[DFT-HSE06] alpha-Al2O3 (R-3c), fluorine substitutional on oxygen adjacent to a magnesium substitutional on aluminum (remark: shallow levels aren't counted): highest charge state in which the defect is stable = 1 e, most negative stable charge state = -2 e